DFT results

BiAsS [C2/m] (under an applied pressure of 1 GPa) was studied in rVV10, where its calculated band gap equals 0.00 eV.

Within vdW-DF2, GaRu<sub>2</sub>YC [Cmcm] is found to have a calculated band gap of 0.00 eV.

Within hybrid DFT (HSE06), Mo<sub>2</sub>TiTa [Cmmm] (constrained to the TaWMo<sub>2</sub> lattice) is found to have a calculated band gap of 0.00 eV.

ordered V<sub>3</sub>Te<sub>0.5</sub>Se<sub>0.5</sub> [P3] was studied in PBEsol+DMFT, where its calculated band gap equals 0.00 eV.

Within hybrid DFT (HSE06), FeCuSr<sub>2</sub>O<sub>6</sub> [P4/mmm] is found to have a calculated band gap of 0.00 eV.

Within HSE06+D3(BJ), AlSbSiS [P3m1] is found to have a calculated band gap of 1.35 eV.

Within hybrid DFT (HSE06), IO<sub>2</sub>F [P2<sub>1</sub>2<sub>1</sub>2<sub>1</sub>] is found to have a calculated band gap of 4.27 eV.

Within DFT (LDA), S [Cmme] (under an applied pressure of 8 GPa) is found to have a calculated band gap of 0.00 eV. Experimentally, S (Fddd) at ambient pressure has a band gap of 2.65 eV (298 K).